HfAu$_2$ (I4/mmm) by LAK => electronic DOS in a window of about ±0.2 eV centered on the Fermi energy 0.529 states/eV per atom, average Fermi velocity 3.567 10⁵ m/s
Ti4IrAu (P4/mmm) by r²SCAN+SOC => electronic DOS in a window of about ±0.2 eV centered on the Fermi energy 0.453 states/eV per atom